Calculated properties

Task: estimate the r2SCAN result for monoclinic IrVO$_5$ [C2/c].
Answer: elastic constant (C11) 239 GPa, elastic constant (C12) 32.1 GPa, elastic constant (C13) 111 GPa, elastic constant (C22) 35.4 GPa, elastic constant (C23) 22.7 GPa and elastic constant (C33) 267 GPa

Q: What does r2SCAN give for orthorhombic calcium magnesium oxide [Pmmn]?
A: The elastic constant (C44) is 92.7 GPa, the elastic constant (C55) is 78.7 GPa and the elastic constant (C66) is 97.0 GPa.

Task: estimate the r2SCAN result for monoclinic Y$_4$SbPS$_2$ [P2/m].
Answer: elastic constant (C11) 150 GPa, elastic constant (C12) 42.4 GPa, elastic constant (C13) 55.7 GPa, elastic constant (C22) 153 GPa, elastic constant (C23) 57.5 GPa and elastic constant (C33) 138 GPa

Q: What does r2SCAN give for orthorhombic HfRuAl [Cmcm]?
A: The elastic constant (C11) is 284 GPa, the elastic constant (C12) is 157 GPa, the elastic constant (C13) is 112 GPa, the elastic constant (C22) is 243 GPa, the elastic constant (C23) is 97.5 GPa and the elastic constant (C33) is 299 GPa.

Task: estimate the r2SCAN result for tetragonal Sc$_3$Ru$_2$Ge [P4/mmm].
Answer: elastic constant (C11) 221 GPa, elastic constant (C12) 98.2 GPa, elastic constant (C13) 86.8 GPa, elastic constant (C33) 205 GPa, elastic constant (C44) 65.6 GPa and elastic constant (C66) 64.9 GPa

Task: estimate the r²SCAN+rVV10 result for monoclinic C$_{10}$H$_{12}$Cu$_2$N$_{10}$O$_2$ [P2$_1$/c].
Answer: elastic constant (C11) 29.6 GPa, elastic constant (C12) 13.8 GPa, elastic constant (C13) 17.4 GPa, elastic constant (C22) 21.1 GPa, elastic constant (C23) 12.5 GPa and elastic constant (C33) 37.7 GPa

Q: What does r2SCAN give for triclinic Y$_{13}$Mg$_2$ [P$\bar{1}$]?
A: The elastic constant (C45) is 2.5 GPa, the elastic constant (C46) is 5.5 GPa and the elastic constant (C56) is 0.1 GPa.

Task: estimate the r2SCAN result for orthorhombic BaLa$_3$Ru [Pmmm].
Answer: elastic constant (C44) 11.1 GPa, elastic constant (C55) 7.4 GPa and elastic constant (C66) 14.3 GPa